{"compound": "Ba3Y2ScTi3N9", "space_group": "C2/c", "method": "HSEsol", "magnetic moment per formula unit [μB]": 0.00}
{"compound": "Sc2TeSe", "space_group": "P-6m2", "method": "optB86b-vdW", "M_tot per f.u. [μ_B]": 0.00}
{"compound": "1T-CrS2", "method": "GGA-PBEsol", "total spin moment [μB per formula unit]": 2.06}
{"compound": "Ag2Rb3Cl7", "space_group": "I4/mmm", "method": "r2SCAN+rVV10", "total spin moment per formula unit [μB]": 0.00}
{"compound": "VAl2GaO6", "space_group": "R3", "method": "r2SCAN+U", "total magnetic moment per formula unit [μB]": 0.00}
{"compound": "cubic ZrMnF6", "space_group": "Fm-3m", "method": "r²SCAN", "remark": "the magnetic order is undecided", "M_tot per f.u. [μ_B]": 5.00}
{"compound": "Ag3ClF4", "space_group": "Cc", "method": "r²SCAN", "total magnetic moment [μB per formula unit]": 0.00}
{"compound": "GeVO4F", "space_group": "P2_1/m", "method": "r2SCAN+rVV10", "net moment [μB/formula unit]": 0.00}
{"compound": "Fe2USiC", "space_group": "Cmcm", "method": "r²SCAN", "net moment [μB/formula unit]": 0.00}
{"compound": "NaGdI4", "space_group": "P2/m", "method": "HSE", "magnetic moment [μB/formula unit]": 0.00}
{"compound": "Pt2NiCo4Ru", "space_group": "R-3m", "method": "BEEF-vdW", "remark": "another spin order may be lower", "total magnetic moment per formula unit [μB]": 10.67}
{"compound": "VLa2O5", "space_group": "I4_1/amd", "method": "r2SCAN+U", "total magnetic moment [μB per formula unit]": 0.00}